First-principles data

Au$_2$SnSb (#123) by DFT (r2SCAN) -> hyperbolic bandwidth 0.00 eV, ⟨ε$_2$^inter⟩ (800–2500 nm) 31
MgAg$_4$Zn$_2$ (#139) by DFT (r2SCAN) -> hyperbolic bandwidth 0.00 eV, ⟨ε$_2$^inter⟩ (800–2500 nm) 36
Sc$_6$P$_2$SeS$_3$ (#12) by DFT (r2SCAN) -> hyperbolic bandwidth 0.00 eV, ⟨ε$_2$^inter⟩ (800–2500 nm) 17
YPt$_4$Ga$_2$ (#136) by DFT (r2SCAN) -> hyperbolic bandwidth 0.00 eV, ⟨ε$_2$^inter⟩ (800–2500 nm) 30
Mg$_4$TaPt$_5$ (#123) by DFT (r2SCAN) -> hyperbolic bandwidth 0.00 eV, ⟨ε$_2$^inter⟩ (800–2500 nm) 43
BaSr$_2$As$_6$ (#65) by r2SCAN+rVV10 -> hyperbolic bandwidth 0.25 eV, ⟨ε$_2$^inter⟩ (800–2500 nm) 24
LaRh$_3$Bi$_2$ (#11) by DFT (r2SCAN) -> hyperbolic bandwidth 0.00 eV, ⟨ε$_2$^inter⟩ (800–2500 nm) 32
Nb$_5$GaSb$_2$ (#140) by DFT (r2SCAN) -> hyperbolic bandwidth 0.00 eV, ⟨ε$_2$^inter⟩ (800–2500 nm) 42
HfAu$_2$Zn$_8$ (#71) by DFT (r2SCAN) -> hyperbolic bandwidth 0.00 eV, ⟨ε$_2$^inter⟩ (800–2500 nm) 48
Mn$_2$Fe$_4$Al$_2$C (#123) by DFT (r2SCAN) -> hyperbolic bandwidth 0.00 eV, ⟨ε$_2$^inter⟩ (800–2500 nm) 27
NaSi6 (Cmcm) by DFT (r2SCAN) -> hyperbolic bandwidth 0.47 eV, ⟨ε$_2$^inter⟩ (800–2500 nm) 13
Ca$_2$Mg$_3$In$_2$ (#12) by DFT (r2SCAN) -> hyperbolic bandwidth 0.00 eV, ⟨ε$_2$^inter⟩ (800–2500 nm) 37
YNi$_2$Si$_2$ (#129) by DFT (r2SCAN) -> hyperbolic bandwidth 0.00 eV, ⟨ε$_2$^inter⟩ (800–2500 nm) 26
La$_2$Pt$_3$Zn$_4$Ga (#115) by DFT (r2SCAN) -> hyperbolic bandwidth 0.00 eV, ⟨ε$_2$^inter⟩ (800–2500 nm) 40
BaMg5Al2 (Immm) by DFT (r2SCAN) -> hyperbolic bandwidth 0.00 eV, ⟨ε$_2$^inter⟩ (800–2500 nm) 27
AuZn$_4$Ga (#74) by DFT (r2SCAN) -> hyperbolic bandwidth 0.00 eV, ⟨ε$_2$^inter⟩ (800–2500 nm) 60